Computed values

ZrGeTe (P4/nmm)
functional: r2SCAN+rVV10
magnetic moment per formula unit: 0.00 μB

triclinic Ba$_2$MoN$_2$ (P-1, no. 2)
functional: r2SCAN+rVV10
net magnetic moment per formula unit: 0.00 μB

orthorhombic Ca$_2$O$_9$PbZr$_3$ (Pnma, no. 62)
functional: DFT (r2SCAN)
magnetic moment: 0.00 μB/formula unit

MnAs2F12 (P-1)
functional: DFT (r2SCAN)
remark: other calculations of this phase find no net moment
net moment: 5.00 μB per formula unit

Zr5TiIn6 (Immm)
functional: DFT (r2SCAN)
net moment: 0.00 μB/formula unit

TaTc (Pm-3m)
functional: DFT (r2SCAN)
net magnetic moment: 0.00 μB/formula unit

orthorhombic Mn$_2$N$_3$P (Cmc2$_1$, no. 36)
functional: DFT (r2SCAN)
total magnetic moment: 0.00 μB per formula unit

tetragonal Ge$_4$O$_{12}$Zn$_2$Zr (P4/nbm, no. 125)
functional: DFT (r2SCAN)
net moment per formula unit: 0.00 μB